Computed values

Compound, Symmetry, Functional, Bulk elastic modulus [GPa]
Zr4AgZn5, P4/mmm, DFT-r2SCAN, 111
K4IBrCl2F4, Amm2, DFT-PBEsol, 20
Fe13Zn3, Pm-3m, DFT-r2SCAN, 164
LaScAu2, P4/mmm, DFT-r2SCAN, 91
TaWCr2, Fm-3m, DFT-r2SCAN, 270
CsZnBiBr6, P312, DFT (LDA), 17
ZrNbMn3Al, P63mc, DFT-r2SCAN, 96
Nb4SnB2As, P-6m2, DFT-r2SCAN, 176
TaRuAu, I4mm, DFT-r2SCAN, 225
Sr2TeS, P4/mmm, r2SCAN+rVV10, 43
Mg6VO8, Fm-3m, r2SCAN+U, 150
VRuIr6, P4/mmm, DFT-r2SCAN, 358